Calculated properties

Q: What does DFT-PBEsol give for NiSbAs (space group Pmn2<sub>1</sub>)?
A: The electrical resistivity anisotropy ratio (max/min) is 1.31, the ρ<sub>ph</sub>(300 K) along the most conductive axis is 13.22 μΩ cm, the resistivity of a square wire of width 8 nm at room temperature is 25.6 μΩ cm, the electron momentum relaxation time at room temperature (Drude model) is 14.1 fs, the PBEsol plasma energy is 4.72 eV and the phonon contribution to the electrical resistivity at 77 K (Ziman formula) is 2.50 μΩ cm.